Compound	Space group	System	Method	Remark	Result	observed
AlRuNiSc	F4̄3m, No. 216	-	DFT (r2SCAN)	-	number of electrons in occupied 3p states per Al atom 2.3; occupied Al 3p band center relative to the Fermi level -3.38 eV	-
Pu₂BrCl₄	R3̄m, No. 166	-	r2SCAN+U	-	Im ε_inter at ħω = 3 eV 1.1; Im ε_inter at ħω = 5 eV 1.4	-
film of silver(111) on sodium lutetium sulfide (101̄4), fit 3	-	-	r2SCAN+rVV10	-	closest atomic contact across the interface 2.65 Å; interface dipole 1.14 eV	-
Li3TbY2Se6	C2/m	-	DFT (r2SCAN)	4f levels left out	energy above hull (E_hull) 0.0 meV atom⁻¹; density 4.95 g/cm^3	-
ScV2MoC3H	R3m	-	DFT (r2SCAN)	-	electron-phonon resistivity at 300 K 86.4 μΩ cm	-
CuMg2InS4	I-42m	-	GW (G₀W₀@r2SCAN)	-	Z_VBM 0.69; QP renormalization factor Z_CBM 0.79	-
ZrBiS₂	R3̄m, No. 166	-	DFT (r2SCAN)	-	density of states at the Fermi energy 0.48 per eV per atom	-
Cu₄NiMg₅	P4/mmm, No. 123	-	DFT (r2SCAN)	-	ρλ along the worst axis 10.2 ×10⁻¹⁶ Ω m²; degree of spin polarization of the current 14 %	-
WMg₂O₅	Cmcm, No. 63	F_O defect (3-fold site), substituted fraction x = 1/30	SCAN+rVV10	-	cell spin magnetic moment 1 μ_B; largest on-site spin moment 0.691 μ_B	-
CoMnGe	P4/nmm, No. 129	-	DFT (r2SCAN)	-	net magnetic moment μ 0.00 Bohr magnetons per atom	CoMnGe (TiNiSi type, Pnma): saturation moment per atom 1.38 μB
CsIOF4	Pnma	(101) surface	r2SCAN+rVV10	-	γ_surf 0.20 J/m²	-
OsAlBiO₆	P312, No. 149	Mössbauer signal from 189Os nuclei	DFT (r2SCAN)	-	Os isomer shift relative to a ¹⁸⁹Ir source -0.87 mm/s	-
Hf3Zr3Pt4	Pm	-	DFT (r2SCAN)	-	N_5d(EF) of Hf in states/(eV·Hf atom) 0.99; N_4d(EF) of Zr in states/(eV·Zr atom) 1.31; N_5d(EF) of Pt in states/(eV·Pt atom) 0.22	-
CoFeSrGe₂	I4̄m2, No. 119	-	DFT (r2SCAN)	-	number of electrons in occupied 3d states per Fe atom 6.8; occupied Fe 3d band center relative to the Fermi level -2.52 eV; number of electrons in occupied 3d states per Co atom 7.9; occupied Co 3d band center relative to the Fermi level -2.01 eV; number of electrons in occupied 4s states per Ge atom 1.6; occupied Ge 4s band center relative to the Fermi level -8.82 eV	-
CaAs₂O₆	P3̄1m, No. 162	Hᵢ defect	r2SCAN with HSE06 band edges	further charges may be stable	transition level ε(+1/−1) measured from the VBM 4.75 eV; transition level ε(+1/−1) measured down from the CBM 0.96 eV	-
Co₂Se₃	Pbcn, No. 60	(100) surface, slab: large	RPBE	-	oxygen adsorption energy calculated with the RPBE functional 2.08 eV; OOH adsorption energy (RPBE) 4.05 eV; relative adsorption energy Ead(O) − Ead(OOH) at the RPBE level -1.97 eV	-
beta-SrCN₂	R3̄m, No. 166	-	DFT (r2SCAN)	-	shear modulus 13.0 GPa; E-modulus 36.4 GPa; Poisson's ratio 0.40; density 3.08 g/cm^3; bulk modulus under hydrostatic loading 59.4 GPa; AU 8.7	-
CoSc₄Ge₈	Pmm2, No. 25	-	PBEsol+DMFT at 600 K with a fixed double counting, paramagnetic	-	energy gap from paramagnetic DMFT 0.0 eV; ratio of the DMFT effective mass to the band mass 1.10; DMFT-calculated electronic heat capacity coefficient per f.u. 13.9 mJ/(mol K²); largest instantaneous local magnetic moment along one axis from DMFT 1.34 μ_B; largest PM-state long-lived site magnetic moment along one axis calculated with DMFT 0.10 μ_B	-
Au₆La₂Si₃	P6̄2m, No. 189	-	DFT (r2SCAN)	-	EFG Vzz (La) 3.58 ×10²¹ V/m²; asymmetry parameter of the electric field gradient at La 0.00; magnitude of e²qQ/h at the La site 17.8 MHz; maximum lanthanum nuclear quadrupole resonance (NQR) frequency 3.82 MHz; EFG Vzz (Si) -0.74 ×10²¹ V/m²	-
Zn₁₆PtSc₂	R3m, No. 160	-	DFT (r2SCAN)	-	mean Sc Bader volume 12.8 Å^3; mean Pt Bader volume 21.5 Å^3; mean Zn Bader volume 14.8 Å^3	-
InCrF6	R-3	-	r2SCAN+U	-	magnitude of e²qQ/h at the Cr site 1.02 MHz; maximum chromium nuclear quadrupole resonance (NQR) frequency 0.512 MHz; EFG Vzz (F) 12.3 ×10²¹ V/m²; asymmetry parameter of the electric field gradient at F 0.29	-
MnEuSrSe₃	Cmcm, No. 63	-	r2SCAN+rVV10	-	net magnetic moment μ 0.00 Bohr magnetons per atom	-
B1 AlN	-	uniaxially strained by -0.75% along [001]	DFT-PBEsol	-	hole effective mass (harmonic mean over directions) 0.627 m_0; total energy per atom referenced to zero strain 0.564 meV atom⁻¹; σ (uniaxial, tension positive) -2.951 GPa	-
Sc₅Sb₄Te	I4/m, No. 87	(001) surface, 8.7 Å thick film	DFT-PBEsol	-	WF 3.91 eV	-